At the DFT (r2SCAN) level, PaCm4O10 (I4/mmm) shows a theoretical E_CBM − E_VBM in the gapped spin channel of 3.34 eV. At the DFT (r2SCAN) level, LiPu4F10 (P-1) shows a theoretical E_CBM − E_VBM in the gapped spin channel of 7.32 eV. According to DFT (r2SCAN), Sr2Pt7O18 (P-1) has a theoretical E_CBM − E_VBM in the gapped spin channel of 1.50 eV. According to r2SCAN+U, K8Li3Cr4O16 (P1) has a theoretical E_CBM − E_VBM in the gapped spin channel of 3.01 eV. At the DFT (r2SCAN) level, Rb5CdF8 (I-4) shows a theoretical E_CBM − E_VBM in the gapped spin channel of 5.95 eV. At the r2SCAN+rVV10 level, Rb2CrNp2S6 (C2/m) shows a theoretical E_CBM − E_VBM in the gapped spin channel of 3.00 eV. According to r2SCAN+U+rVV10, CsV2Br6 (C2/m) has a theoretical E_CBM − E_VBM in the gapped spin channel of 4.56 eV. At the r2SCAN+rVV10 level, Rb3Cu2PuCl9 (C2/m) shows a theoretical E_CBM − E_VBM in the gapped spin channel of 2.45 eV.